formula; space group; case; method; electronic specific heat coefficient [mJ/(mol K²)]
Ni2Pt2AlSi7; Fmm2; -; PBEsol+DMFT; 5.58
TiMo2CrC4; Pmm2; -; PBEsol+DMFT; 18.616
Hf2Mn3Ni; R-3m; -; PBEsol+DMFT; 18.378
ScTiNbAu; P4mm; -; PBEsol+DMFT; 13.300
CoNi3; I4/mmm; -; PBEsol+DMFT; 101.60
Ti3TaTl2C2; P3m1; P = 3 GPa; PBEsol+DMFT; 7.792
TiAl3; -; (111)-oriented slab, roughly 11 Å in thickness, outermost Al sites occupied by Ir; PBEsol+DMFT; 7.828
TiCu2Ga; Fm-3m; -; PBEsol+DMFT; 4.508